| Compound | Symmetry | Theory | Remark | Mixing energy relative to Sn$_2$O$_3$ and Ge$_2$O$_3$ in the R-3 structure [meV per atom] |
|---|---|---|---|---|
| rhombohedral SnGeO$_3$ | R-3 | GGA-PBEsol | doubtful: it includes the strain energy of another functional's geometry | 86.68 |